DFT results

When Y3Ir9Sn3Si2 (P-62m, No. 189) is calculated with DFT (r2SCAN), the Y-4d N(E_F) per eV per Y atom is 0.22, the Ir-5d N(E_F) per eV per Ir atom is 0.27, the Sn-5s N(E_F) per eV per Sn atom is 0.042, the Sn-5p N(E_F) per eV per Sn atom is 0.13 and the Si-3p N(E_F) per eV per Si atom is 0.11.
When Pd5InSe2 (I4/mmm) is calculated with r2SCAN+rVV10, the Pd-4d N(E_F) per eV per Pd atom is 0.38, the In-5s N(E_F) per eV per In atom is 0.063, the In-5p N(E_F) per eV per In atom is 0.091 and the Se-4p N(E_F) per eV per Se atom is 0.67.
When ZrAgZn2 (Cmcm, No. 63) is calculated with DFT (r2SCAN), the Zr-4d N(E_F) per eV per Zr atom is 1.58, the Ag-4d N(E_F) per eV per Ag atom is 0.069 and the Zn-3d N(E_F) per eV per Zn atom is 0.016.
When MnCoPt2 (P4/mmm, No. 123) is calculated with DFT (r2SCAN), the Mn-3d N(E_F) per eV per Mn atom is 0.26, the Co-3d N(E_F) per eV per Co atom is 0.43 and the Pt-5d N(E_F) per eV per Pt atom is 0.20.
We ran DFT (r2SCAN) on Y4Ru3 (I-43m, No. 217) and found that its Y-4d N(E_F) per eV per Y atom is 0.35 and its Ru-4d N(E_F) per eV per Ru atom is 0.39.
We ran DFT (r2SCAN) on Ca2AgZn4Si3 (P-4m2, No. 115) and found that its Ca-3d N(E_F) per eV per Ca atom is 0.25, its Ag-4d N(E_F) per eV per Ag atom is 0.045, its Zn-3d N(E_F) per eV per Zn atom is 0.011 and its Si-3p N(E_F) per eV per Si atom is 0.30.
When Ca2ScPt4Al3 (P-4m2) is calculated with DFT (r2SCAN), the Ca-3d N(E_F) per eV per Ca atom is 0.37, the Sc-3d N(E_F) per eV per Sc atom is 0.70, the Pt-5d N(E_F) per eV per Pt atom is 0.36 and the Al-3p N(E_F) per eV per Al atom is 0.51.
We ran DFT (r2SCAN) on Y4Ni3Ir (Pmm2, No. 25) and found that its Y-4d N(E_F) per eV per Y atom is 0.68, its Ni-3d N(E_F) per eV per Ni atom is 0.42 and its Ir-5d N(E_F) per eV per Ir atom is 0.33.
When 1T-titanium diselenide is calculated with r2SCAN+rVV10, the Ti-3d N(E_F) per eV per Ti atom is 0.35 and the Se-4p N(E_F) per eV per Se atom is 0.084.
We ran DFT (r2SCAN) on Sr2MgCu4Sn3 (P-4m2, No. 115) and found that its Sr-4d N(E_F) per eV per Sr atom is 0.58, its Cu-3d N(E_F) per eV per Cu atom is 0.10, its Sn-5s N(E_F) per eV per Sn atom is 0.034 and its Sn-5p N(E_F) per eV per Sn atom is 0.53.
We ran DFT (r2SCAN) on Pd2AuIn (Fm-3m, No. 225) and found that its Pd-4d N(E_F) per eV per Pd atom is 0.26, its Au-5d N(E_F) per eV per Au atom is 0.091, its In-5s N(E_F) per eV per In atom is 0.071 and its In-5p N(E_F) per eV per In atom is 0.46.
When Hf2Ni2Cu2InAl (P-4m2) is calculated with DFT (r2SCAN), the Hf-5d N(E_F) per eV per Hf atom is 0.65, the Ni-3d N(E_F) per eV per Ni atom is 0.43, the Cu-3d N(E_F) per eV per Cu atom is 0.13, the In-5s N(E_F) per eV per In atom is 0.012, the In-5p N(E_F) per eV per In atom is 0.19 and the Al-3p N(E_F) per eV per Al atom is 0.27.